Computed values

r2SCAN+U + spin-orbit coupling predicts that holes in Sr₂CoTaO₆ (Fm-3m) has a maximum S²σ/τ at room temperature of 34 ×10¹⁰ W/(m K² s), a maximum S²σ/τ at 600 K of 64 ×10¹⁰ W/(m K² s) and a maximum S²σ/τ at 900 K of 74 ×10¹⁰ W/(m K² s).
r2SCAN predicts that CaNi₄In₆ (I-42m) has a ⟨V_Bader⟩(Ca) of 14.4 Å3, a ⟨V_Bader⟩(Ni) of 15.2 Å3 and a ⟨V_Bader⟩(In) of 22.7 Å3.
r2SCAN with HSE06 band edges predicts that Mo_W in ordered W₀.₅Mo₀.₅O₃ (Amm2) has an unpaired-electron count n_unp at a net charge of +3 of 1, an unpaired-electron count n_unp at a net charge of +2 of 0.00 and an unpaired-electron count n_unp at a net charge of 0 of 0.00.
r2SCAN predicts that Mg4Rh3Cu (R-3m) has a D(E) averaged from about 0.2 eV below to about 0.2 eV above E_F of 0.347 states/eV per atom.
r2SCAN+rVV10 predicts that Ag₂CdSiTeSe₃ (Cm) has a mean force-constant self-term for Ag of 53 N/m, a mean force-constant self-term for Cd of 74 N/m, a mean force-constant self-term for Si of 211 N/m, a mean force-constant self-term for Te of 122 N/m and a mean force-constant self-term for Se of 130 N/m.
DD-r2SCANH+SOC gives GaAl3BAs5 (R3m) (+1.5% biaxial strain in the (0001) plane, other dimensions held) a theoretical lowest direct band-gap energy E_dir of 0.744 eV.
HSE06 gives LaCS (C2/m) a theoretical band-gap energy of 2.59 eV.
r2SCAN predicts that MoPd4Cu (Pmmm) has a R(450 nm) of 70 %, a R(550 nm) of 69 %, a R(633 nm) of 67 % and a R(650 nm) of 66 %.